Tm5Os4Ge10 [P4/mbm]; r2SCAN (remark: 4f levels left out); distance to the convex hull: 7 meV/atom; DOS at the Fermi level: 0.48 per eV per atom; bare Sommerfeld coefficient: 21.5 mJ/(mol K²); mass density: 10.85 g/cm^3; formation energy with SOC: -0.591 eV atom⁻¹
SrMg2Zn9 intermetallic [R-3m]; r2SCAN; distance to the convex hull: 15 meV/atom; atomization energy per atom: 1.74 eV atom⁻¹; DOS at the Fermi level: 0.29 per eV per atom; bare Sommerfeld coefficient: 8.3 mJ/(mol K²); mass density: 5.89 g/cm^3
CCrN2V2 [Fmmm], +1% biaxial strain parallel to (001); PBEsol+DMFT; electronic specific heat coefficient Cel/T: 21.768 mJ/(mol K²)
BaO3Se [P2_1/m]; PBEsol; lowest zone-centre optic mode frequency (negative when imaginary): 67.88 cm^-1; mean linear expansion coefficient α at 300 K: 22.33 ×10⁻⁶ K⁻¹; Grüneisen coefficient at a temperature of 300 K: 1.614; molar heat capacity at constant pressure and 300 K: 104.35 J/(mol K); entropy at 298.15 K: 138.95 J/(mol K); vs measured: standard entropy 145.59 J/(mol K) (298.15 K, derived from Gibbs energy and enthalpy)
PdAg intermetallic [Pmmn]; PBEsol+DMFT; electronic specific heat coefficient Cel/T: 1.334 mJ/(mol K²)
FMnO [C2/m]; r²SCAN+U; vibrational entropy at 50 K: 2.4 J/(mol K); vibrational entropy at 100 K: 12.3 J/(mol K); vibrational entropy at 200 K: 36.6 J/(mol K); vibrational entropy at 298 K: 57.6 J/(mol K); vibrational entropy at 600 K: 103.2 J/(mol K); vibrational entropy at 1000 K: 139.8 J/(mol K)
MnAlF5 [C2/c]; r²SCAN+U; heat capacity Cv at 50 K: 25.2 J/(mol K); heat capacity Cv at 100 K: 63.7 J/(mol K); heat capacity Cv at 200 K: 114.8 J/(mol K); heat capacity Cv at 298 K: 140.0 J/(mol K); heat capacity Cv at 600 K: 163.8 J/(mol K); heat capacity Cv at 1000 K: 170.8 J/(mol K)
CaCo2Sn2 [I4/mmm]; PBEsol+DMFT; electronic specific heat coefficient Cel/T: 9.040 mJ/(mol K²)
Al5O6(BO3) [Cmc21]; r2SCAN; vibrational entropy at 50 K: 4 J/(mol K); vibrational entropy at 100 K: 26 J/(mol K); vibrational entropy at 200 K: 98 J/(mol K); vibrational entropy at 298 K: 174 J/(mol K); vibrational entropy at 600 K: 368 J/(mol K); vibrational entropy at 1000 K: 540 J/(mol K)
LiPrSn [P63mc]; r2SCAN; heat capacity Cv at 50 K: 29.7 J/(mol K); heat capacity Cv at 100 K: 49.2 J/(mol K); heat capacity Cv at 200 K: 64.2 J/(mol K); heat capacity Cv at 298 K: 69.3 J/(mol K); heat capacity Cv at 600 K: 73.2 J/(mol K); heat capacity Cv at 1000 K: 74.4 J/(mol K)
Pt2BiTe (platinum bismuth telluride) [P-6m2]; r2SCAN; distance to the convex hull: 85 meV/atom; atomization energy per atom: 4.22 eV atom⁻¹; DOS at the Fermi level: 0.57 per eV per atom; bare Sommerfeld coefficient: 5.40 mJ/(mol K²); mass density: 13.42 g/cm^3; formation energy with SOC: -0.153 eV atom⁻¹
HgAs2 (mercury arsenide) [I4_122]; r²SCAN+rVV10; distance to the convex hull: 37 meV/atom; atomization energy per atom: 2.25 eV atom⁻¹; DOS at the Fermi level: 0.11 per eV per atom; bare Sommerfeld coefficient: 0.78 mJ/(mol K²); mass density: 7.66 g/cm^3; formation energy with SOC: 0.026 eV atom⁻¹
Y3Ag4 intermetallic [I4/mmm]; r2SCAN; distance to the convex hull: 56 meV/atom; atomization energy per atom: 3.67 eV atom⁻¹; DOS at the Fermi level: 0.45 per eV per atom; bare Sommerfeld coefficient: 7.42 mJ/(mol K²); mass density: 7.19 g/cm^3
MnO6TeTi [P-31c]; r²SCAN+U; vibrational entropy at 50 K: 9.0 J/(mol K); vibrational entropy at 100 K: 36.0 J/(mol K); vibrational entropy at 200 K: 99.9 J/(mol K); vibrational entropy at 298 K: 158.4 J/(mol K); vibrational entropy at 600 K: 289.8 J/(mol K); vibrational entropy at 1000 K: 398.7 J/(mol K)
B2O6Ra2Yb [C2/m]; r2SCAN; distance to the convex hull: 0.0 meV/atom; atomization energy per atom: 6.12 eV atom⁻¹; DOS at the Fermi level: 0.10 per eV per atom; bare Sommerfeld coefficient: 2.6 mJ/(mol K²); mass density: 7.63 g/cm^3; formation energy with SOC: -2.987 eV atom⁻¹
CuNiPt2Ti2Zn2 [P-4m2]; r2SCAN; distance to the convex hull: 40 meV/atom; atomization energy per atom: 4.62 eV atom⁻¹; DOS at the Fermi level: 0.53 per eV per atom; bare Sommerfeld coefficient: 10.00 mJ/(mol K²); mass density: 11.01 g/cm^3; formation energy with SOC: -0.588 eV atom⁻¹
GdZn3N3 [P63/mmc]; harmonic phonons (r²SCAN, with PBEsol's Born charges); r²SCAN-calculated S_vib at 298 K: 170.8 J/(mol K); harmonic vibrational heat capacity at 298 K calculated with r2SCAN: 144.9 J/(mol K); frequency of the top phonon branch at Γ at the r2SCAN level, ignoring LO-TO splitting: 635 cm^-1; wavenumber of the largest imaginary mode at the r²SCAN level (written as negative, 0 if absent): 0 cm^-1; minimum optical phonon frequency at q = 0 (r2SCAN, imaginary given as negative): 48 cm^-1; average phonon frequency (r2SCAN): 287 cm^-1
O7P2V [P2_1]; r²SCAN+U; heat capacity Cv at 50 K: 18 J/(mol K); heat capacity Cv at 100 K: 54 J/(mol K); heat capacity Cv at 200 K: 115 J/(mol K); heat capacity Cv at 298 K: 155 J/(mol K); heat capacity Cv at 600 K: 212 J/(mol K); heat capacity Cv at 1000 K: 234 J/(mol K)
NiAl2 intermetallic [Cmmm]; PBEsol+DMFT; electronic specific heat coefficient Cel/T: 3.078 mJ/(mol K²)
CuNaSe2TeTi [P2_1/m]; r2SCAN; distance to the convex hull: 0.0 meV/atom; atomization energy per atom: 3.82 eV atom⁻¹; DOS at the Fermi level: 0.18 per eV per atom; bare Sommerfeld coefficient: 2.52 mJ/(mol K²); mass density: 5.21 g/cm^3; formation energy with SOC: -0.988 eV atom⁻¹
ZrTa2Fe3 intermetallic [P4/mmm]; PBEsol+DMFT; electronic specific heat coefficient Cel/T: 40.644 mJ/(mol K²)
CuS3Sc2Se [R-3m]; r2SCAN; distance to the convex hull: 86 meV/atom; atomization energy per atom: 4.88 eV atom⁻¹; DOS at the Fermi level: 0.43 per eV per atom; bare Sommerfeld coefficient: 7.00 mJ/(mol K²); mass density: 3.77 g/cm^3
OsRuFe2P4 (osmium ruthenium iron phosphide) [Pm]; PBEsol+DMFT; electronic specific heat coefficient Cel/T: 12.848 mJ/(mol K²)
Sr2CuZn4Ge3 (strontium copper zinc germanide) [P-4m2]; r2SCAN; distance to the convex hull: 47 meV/atom; atomization energy per atom: 2.88 eV atom⁻¹; DOS at the Fermi level: 0.27 per eV per atom; bare Sommerfeld coefficient: 6.5 mJ/(mol K²); mass density: 6.11 g/cm^3
ScTi2Mo intermetallic [P4/mmm]; r2SCAN; distance to the convex hull: 70 meV/atom; atomization energy per atom: 4.75 eV atom⁻¹; DOS at the Fermi level: 0.89 per eV per atom; bare Sommerfeld coefficient: 8.40 mJ/(mol K²); mass density: 5.31 g/cm^3
BaAg2O2 (barium silver oxide) [I4_1/amd]; r2SCAN; heat capacity Cv at 50 K: 51.5 J/(mol K); heat capacity Cv at 100 K: 78.0 J/(mol K); heat capacity Cv at 200 K: 101.5 J/(mol K); heat capacity Cv at 298 K: 112.0 J/(mol K); heat capacity Cv at 600 K: 121.0 J/(mol K); heat capacity Cv at 1000 K: 123.5 J/(mol K)
Ba3Pd3Ge (barium palladium germanide) [Cmcm]; r2SCAN; distance to the convex hull: 89 meV/atom; atomization energy per atom: 3.78 eV atom⁻¹; DOS at the Fermi level: 0.68 per eV per atom; bare Sommerfeld coefficient: 11.13 mJ/(mol K²); mass density: 6.92 g/cm^3
Mg2ZrPt9 intermetallic [P4/mmm]; r2SCAN; distance to the convex hull: 7 meV/atom; atomization energy per atom: 5.82 eV atom⁻¹; DOS at the Fermi level: 0.73 per eV per atom; bare Sommerfeld coefficient: 20.6 mJ/(mol K²); mass density: 16.9 g/cm^3; formation energy with SOC: -0.775 eV atom⁻¹
Co2NiAl intermetallic [Fm-3m], [111] axis strained uniaxially by -0.8%; PBEsol+DMFT; electronic specific heat coefficient Cel/T: 50.80 mJ/(mol K²)
Rh2Co3Ni intermetallic [C2/m]; PBEsol+DMFT; electronic specific heat coefficient Cel/T: 71.28 mJ/(mol K²)
LiBH4·H2O [P21/c]; r²SCAN+rVV10; heat capacity Cv at 50 K: 15.3 J/(mol K); heat capacity Cv at 100 K: 41.4 J/(mol K); heat capacity Cv at 200 K: 80.1 J/(mol K); heat capacity Cv at 298 K: 102.6 J/(mol K); heat capacity Cv at 600 K: 144.9 J/(mol K); heat capacity Cv at 1000 K: 175.5 J/(mol K)
Mg5Rh4Pt [P4/mmm]; r2SCAN; distance to the convex hull: 12 meV/atom; atomization energy per atom: 4.16 eV atom⁻¹; DOS at the Fermi level: 0.39 per eV per atom; bare Sommerfeld coefficient: 9.1 mJ/(mol K²); mass density: 8.14 g/cm^3; formation energy with SOC: -0.553 eV atom⁻¹